DFT results

Al2CoCu2 [I4/mmm]; r²SCAN (remark: other calculations of this phase find no net moment); magnetic moment per formula unit 1.83 μB
zinc aluminate spinel; PBE; magnetic moment per formula unit 0.00 μB
FeNi [R-3m]; r²SCAN; magnetic moment per formula unit 3.45 μB
CsRbGd2Te4 [P-6m2]; r²SCAN+rVV10; magnetic moment per formula unit 0.00 μB
Ca3FO4V [I4/mcm]; PBE+U (remark: another spin order may be lower); magnetic moment per formula unit 2.00 μB
CuGe24IrP6Si32 [P1]; r²SCAN; magnetic moment per formula unit 0.00 μB
rubidium trisulfide [Cmc2_1]; r²SCAN+rVV10; magnetic moment per formula unit 0.00 μB
CrB-type HfAl [Cmcm]; r²SCAN; magnetic moment per formula unit 0.00 μB
Bi3LuO6 [R3]; r²SCAN; magnetic moment per formula unit 0.00 μB
Cu3PtAl4Te8 [P-4]; r²SCAN+rVV10; magnetic moment per formula unit 0.00 μB
As4BaCsPd4 [P4/mmm]; r²SCAN; magnetic moment per formula unit 0.00 μB
NaCuF3 [Pnma]; r²SCAN+D3(BJ) (remark: other calculations of this phase find no net moment); magnetic moment per formula unit 1.0 μB
dichromium triselenide [P-31c]; r²SCAN; magnetic moment per formula unit 6.0 μB
AsAuEu [P6_3/mmc]; PBEsol+U+SOC; magnetic moment per formula unit 6.96 μB
lithium zinc germanate [Pc]; r²SCAN+rVV10; magnetic moment per formula unit 0.00 μB
MnFe2PtNi2 [C2/m]; PBEsol+SOC (remark: another spin order may be lower); magnetic moment per formula unit 9.84 μB